PBEsol+DMFT gives MgRu4Ga3 (R-3m, No. 166) a Sommerfeld coefficient γ of 26.096 mJ/(mol K²).
r2SCAN meta-GGA gives La4RuGa (C2/c, No. 15) an E_hull of 36 meV per atom, a cohesive energy of the solid of 4.53 eV/atom, an electronic density of states at the Fermi level N(EF) of 0.65 per eV per atom, a bare Sommerfeld coefficient of 9.12 mJ/(mol K²) and a crystal density of 6.71 g cm⁻³.
r²SCAN+rVV10 predicts that Na3NpSn2Se6 (C2/m, No. 12) has a cohesive energy of the solid of 3.74 eV/atom, an electronic density of states at the Fermi level N(EF) of 0.32 per eV per atom, a bare Sommerfeld coefficient of 9.0 mJ/(mol K²), a crystal density of 5.48 g cm⁻³ and a formation energy with SOC of -1.109 eV/atom.
PBEsol+DMFT gives Fe2NiZnC (P4/mmm, No. 123) (lattice fixed to that of Fe2NiZnN) a Sommerfeld coefficient γ of 61.30 mJ/(mol K²).
r2SCAN meta-GGA predicts that V5Cr5Ge6 (Cm) has an E_hull of 6 meV per atom, a cohesive energy of the solid of 4.22 eV/atom, an electronic density of states at the Fermi level N(EF) of 0.51 per eV per atom, a bare Sommerfeld coefficient of 19.4 mJ/(mol K²) and a crystal density of 6.95 g cm⁻³.
r2SCAN meta-GGA predicts that ZrFeP (Pnma, No. 62) has an E_hull of 22 meV per atom, a cohesive energy of the solid of 5.60 eV/atom, an electronic density of states at the Fermi level N(EF) of 0.41 per eV per atom, a bare Sommerfeld coefficient of 2.91 mJ/(mol K²) and a crystal density of 6.77 g cm⁻³.
r2SCAN meta-GGA predicts that sulvanite Cu3VS4 (P-43m, No. 215) has a 50 K vibrational entropy of 21.6 J/(mol K), a 100 K vibrational entropy of 67.2 J/(mol K), a 200 K vibrational entropy of 154.4 J/(mol K), a 298 K vibrational entropy of 220.0 J/(mol K), a 600 K vibrational entropy of 350.4 J/(mol K) and a 1000 K vibrational entropy of 450.4 J/(mol K).
r²SCAN, harmonic, at constant volume predicts that DyAgO2 (R-3m, No. 166) has a CV(298 K) from r2SCAN harmonic phonons of 83.6 J/(mol K).
r2SCAN meta-GGA predicts that Sc2GeTe (R3m, No. 160) has an E_hull of 95 meV per atom, a cohesive energy of the solid of 4.66 eV/atom, an electronic density of states at the Fermi level N(EF) of 0.16 per eV per atom, a bare Sommerfeld coefficient of 1.48 mJ/(mol K²), a crystal density of 5.10 g cm⁻³ and a formation energy with SOC of -1.105 eV/atom.
r2SCAN meta-GGA predicts that UCo2Ge2 (C2/m) has an E_hull of 64 meV per atom, a cohesive energy of the solid of 4.88 eV/atom, an electronic density of states at the Fermi level N(EF) of 0.71 per eV per atom, a bare Sommerfeld coefficient of 8.40 mJ/(mol K²), a crystal density of 10.6 g cm⁻³ and a formation energy with SOC of -0.352 eV/atom. Measurements on UCo2Ge2 (HT modification, P4/nmm) find a Sommerfeld coefficient of 62 mJ/(mol K²).
r2SCAN meta-GGA predicts that Mg4In5 (I4/mmm, No. 139) has an E_hull of 44 meV per atom, a cohesive energy of the solid of 2.18 eV/atom, an electronic density of states at the Fermi level N(EF) of 0.33 per eV per atom, a bare Sommerfeld coefficient of 6.93 mJ/(mol K²) and a crystal density of 5.27 g cm⁻³.
PBEsol+DMFT predicts that Ni3Co4 (I4/mmm, No. 139) has a Sommerfeld coefficient γ of 261.24 mJ/(mol K²).
PET-MAD, harmonic, at constant volume, on a structure that the potential relaxed and DFT didn't predicts that W5AuBi (P3m1, No. 156) has a harmonic heat capacity at 298 K by a learned potential of 168.7 J/(mol K).
r²SCAN+rVV10, harmonic, at constant volume gives BiSc3Te2 (Immm, No. 71) a CV(298 K) from r2SCAN harmonic phonons of 144.0 J/(mol K).
r2SCAN meta-GGA predicts that ScMgAuSn (Pmmm, No. 47) has an E_hull of 100 meV per atom, a cohesive energy of the solid of 3.69 eV/atom, an electronic density of states at the Fermi level N(EF) of 0.38 per eV per atom, a bare Sommerfeld coefficient of 3.60 mJ/(mol K²), a crystal density of 7.95 g cm⁻³ and a formation energy with SOC of -0.596 eV/atom.
r2SCAN meta-GGA predicts that Zr5TaRu6 (Immm) has an E_hull of 12 meV per atom, a cohesive energy of the solid of 6.84 eV/atom, an electronic density of states at the Fermi level N(EF) of 0.40 per eV per atom, a bare Sommerfeld coefficient of 11.3 mJ/(mol K²), a crystal density of 10.12 g cm⁻³ and a formation energy with SOC of -0.661 eV/atom.
r2SCAN meta-GGA predicts that BaY2Si6 (P6/mmm, No. 191) has an E_hull of 159 meV per atom, a cohesive energy of the solid of 4.68 eV/atom, an electronic density of states at the Fermi level N(EF) of 0.48 per eV per atom, a bare Sommerfeld coefficient of 10.17 mJ/(mol K²) and a crystal density of 4.24 g cm⁻³.
r²SCAN+U predicts that Ca4Ti4O11 (P1, No. 1) has a 50 K vibrational entropy of 15 J/(mol K), a 100 K vibrational entropy of 76 J/(mol K), a 200 K vibrational entropy of 232 J/(mol K), a 298 K vibrational entropy of 369 J/(mol K), a 600 K vibrational entropy of 659 J/(mol K) and a 1000 K vibrational entropy of 891 J/(mol K).
PBEsol+DMFT gives a Ta3W4Cr(110) slab (P4/mmm, No. 123) (film thickness 4.5 Å) a Sommerfeld coefficient γ of 22.472 mJ/(mol K²).
r²SCAN+rVV10, harmonic gives Bi2OS2 (P4/nmm, No. 129) a high-to-low edge ratio of the lowest-lying vibrational band gap at the r2SCAN level (1 if no gap opens) of 1, a ZPVE (r²SCAN) of 33.7 meV per atom and a lattice vibrational entropy (r2SCAN, T = 298 K) of 176.5 J/(mol K).
r2SCAN meta-GGA gives GeSi (P-3m1) a CV,m at 50 K of 8.4 J/(mol K), a CV,m at 100 K of 21.0 J/(mol K), a CV,m at 200 K of 36.6 J/(mol K), a CV,m at 298 K of 42.8 J/(mol K), a CV,m at 600 K of 48.0 J/(mol K) and a CV,m at 1000 K of 49.2 J/(mol K).
PBEsol+DMFT gives CaMgCo2Si2 (P-3m1, No. 164) (under 6 GPa) a Sommerfeld coefficient γ of 17.118 mJ/(mol K²).
r²SCAN+U gives cobalt indate (CoIn2O4) (Fd-3m, No. 227) a 50 K vibrational entropy of 9.1 J/(mol K), a 100 K vibrational entropy of 35.0 J/(mol K), a 200 K vibrational entropy of 93.1 J/(mol K), a 298 K vibrational entropy of 144.2 J/(mol K), a 600 K vibrational entropy of 252.0 J/(mol K) and a 1000 K vibrational entropy of 338.1 J/(mol K).
r2SCAN meta-GGA predicts that Ca4GaSnN2 (Amm2, No. 38) has an E_hull of 88 meV per atom, a cohesive energy of the solid of 3.84 eV/atom, an electronic density of states at the Fermi level N(EF) of 0.20 per eV per atom, a bare Sommerfeld coefficient of 3.76 mJ/(mol K²), a crystal density of 3.74 g cm⁻³ and a formation energy with SOC of -0.836 eV/atom.
r2SCAN meta-GGA gives YNi5Al (Pnma, No. 62) an E_hull of 39 meV per atom, a cohesive energy of the solid of 4.83 eV/atom, an electronic density of states at the Fermi level N(EF) of 0.66 per eV per atom, a bare Sommerfeld coefficient of 10.99 mJ/(mol K²) and a crystal density of 7.39 g cm⁻³.
r2SCAN meta-GGA gives Ca2ZrSnO6 (R3, No. 146) a CV,m at 50 K of 24 J/(mol K), a CV,m at 100 K of 80 J/(mol K), a CV,m at 200 K of 160 J/(mol K), a CV,m at 298 K of 197 J/(mol K), a CV,m at 600 K of 234 J/(mol K) and a CV,m at 1000 K of 243 J/(mol K).
r2SCAN meta-GGA predicts that La3CoZn (C2/m, No. 12) has an E_hull of 57 meV per atom, a cohesive energy of the solid of 3.71 eV/atom, an electronic density of states at the Fermi level N(EF) of 0.68 per eV per atom, a bare Sommerfeld coefficient of 8.05 mJ/(mol K²) and a crystal density of 6.73 g cm⁻³.
r2SCAN meta-GGA predicts that kesterite Ag2ZnGeS4 (I-4) has a bulk modulus K0 in the static approximation of 66 GPa, a K(T = 0 K) of 64 GPa, a K(T = 300 K) of 63 GPa and an isobaric heat capacity at 300 K of 183.2 J/(mol K).
r2SCAN meta-GGA predicts that V4FeNi5 (P4/mmm, No. 123) has an E_hull of 41 meV per atom, a cohesive energy of the solid of 4.82 eV/atom, an electronic density of states at the Fermi level N(EF) of 0.74 per eV per atom, a bare Sommerfeld coefficient of 17.4 mJ/(mol K²) and a crystal density of 7.99 g cm⁻³.
r²SCAN+rVV10 predicts that Ag3ZrI2Cl6 (C2/m, No. 12) has an E_hull of 40 meV per atom, a cohesive energy of the solid of 3.32 eV/atom, an electronic density of states at the Fermi level N(EF) of 0.63 per eV per atom, a bare Sommerfeld coefficient of 17.8 mJ/(mol K²), a crystal density of 4.57 g cm⁻³ and a formation energy with SOC of -1.133 eV/atom.
r2SCAN meta-GGA gives PdCuAl2 (Fm-3m) an E_hull of 23 meV per atom, a cohesive energy of the solid of 4.36 eV/atom, an electronic density of states at the Fermi level N(EF) of 0.20 per eV per atom, a bare Sommerfeld coefficient of 1.84 mJ/(mol K²) and a crystal density of 6.84 g cm⁻³.
r2SCAN meta-GGA predicts that HfTi3CN3 (Pm-3m, No. 221) has an E_hull of 39 meV per atom, a cohesive energy of the solid of 7.01 eV/atom, an electronic density of states at the Fermi level N(EF) of 0.36 per eV per atom, a bare Sommerfeld coefficient of 6.80 mJ/(mol K²), a crystal density of 7.62 g cm⁻³ and a formation energy with SOC of -1.706 eV/atom.